Computed values

Task: estimate the PBEsol result for K2Ba2W3O12 (space group P1).
Answer: conventional cell volume 386.5 Å³ and number of formula units Z 1

Q: What does HSE06 give for Ag2PdO2 (space group Immm)?
A: The conventional cell volume is 139.8 Å³ and the number of atoms in the cell is 10.

Task: estimate the r2SCAN result for LiVSe2 (space group R3m).
Answer: conventional cell volume (hexagonal axes) 203.5 Å³, number of atoms in the cell 12 and volume per atom 16.96 Å³

Task: estimate the r2SCAN+SOC result for SrNbS3 (space group Pm-3m).
Answer: conventional cell volume 113.2 Å³ and number of formula units Z 1

Q: What does vdW-DF2 give for MoWPt2 (space group C2/m)?
A: The conventional cell volume is 267.6 Å³, the number of formula units Z is 4 and the volume per atom is 16.73 Å³.

Task: estimate the SOGGA result for MgCdS2 (space group Cm).
Answer: conventional cell volume 374.7 Å³ and number of formula units Z 4

Task: estimate the r2SCAN+rVV10 result for CoPt3Se6 (space group R-3).
Answer: conventional cell volume (hexagonal axes, 30 atoms) 594.4 Å³

Task: estimate the r2SCAN+rVV10 result for SnSb2O7 (space group C2/c).
Answer: conventional cell volume (80 atoms) 928.0 Å³

Task: estimate the PET-OMat-S (machine-learned potential) result for CaZnCr4S8 (space group F-43m).
Answer: conventional cell volume 1095 Å³ and number of formula units Z 4

Q: What does SevenNet-l3i5 (machine-learned potential) give for CaVO2H (space group P4/mmm) (remark: not the ground state; doubtful: it relaxed to a cell whose proportions differ from the given one's by over 8%)?
A: The conventional cell volume is 56.48 Å³ and the number of formula units Z is 1.

Task: estimate the r2SCAN result for RbSbCl6 (space group C2/c).
Answer: conventional cell volume (Z = 4) 930.6 Å³ and volume per atom 29.08 Å³

Task: estimate the PBEsol result for rhombohedral BaTiO3 (space group R3m).
Answer: conventional cell volume (hexagonal axes, 15 atoms) 192.0 Å³ and volume per atom 12.80 Å³

Task: estimate the HSE06 result for Mg(OH)F (space group Pmn21).
Answer: conventional cell volume (8 atoms) 70.32 Å³ and volume per atom 8.790 Å³

Q: What does r2SCAN+rVV10 give for HfCl (space group R-3m)?
A: The conventional cell volume (hexagonal axes, 12 atoms) is 259.3 Å³ and the volume per atom is 21.61 Å³.

Q: What does PET-OMat-S+D3(BJ) (machine-learned potential) give for SnSi5C6 (space group P3m1)?
A: The conventional cell volume is 133.9 Å³ and the number of atoms in the cell is 12.

Task: estimate the r2SCAN result for CaPdInPb (space group Cmc21).
Answer: conventional cell volume 382.4 Å³ and number of atoms in the cell 16

Task: estimate the LDA result for CuSiO3 (space group Pmn21).
Answer: conventional cell volume (Z = 2) 115.3 Å³ and volume per atom 11.53 Å³

Task: estimate the PBE result for Ni2In3 (space group P-3m1).
Answer: conventional cell volume 91.42 Å³, number of atoms in the cell 5 and volume per atom 18.29 Å³

Task: estimate the LAK result for Rb2GeBr2I2 (space group I4/mmm).
Answer: conventional cell volume (Z = 2) 564.4 Å³ and volume per atom 40.32 Å³

Q: What does PET-OMat-S (machine-learned potential) give for Ru3PtNiSi5 (space group P4mm)?
A: The conventional cell volume is 128.0 Å³, the number of formula units Z is 1 and the volume per atom is 12.80 Å³.

Task: estimate the PBE+D3 result for TbN (space group Fm-3m).
Answer: conventional cell volume (8 atoms) 118.3 Å³

Task: estimate the OFR2 result for Ga3NP2 (space group P3m1).
Answer: conventional cell volume 204.3 Å³, number of atoms in the cell 12 and volume per atom 17.03 Å³

Q: What does r2SCAN give for BaZr(PO4)2 (space group P-3)?
A: The conventional cell volume (Z = 1) is 175.7 Å³.

Task: estimate the PET-MAD-S 1.6 (machine-learned potential) result for TiNbRu2 (space group P4/mmm).
Answer: conventional cell volume 61.39 Å³, number of formula units Z 1 and volume per atom 15.35 Å³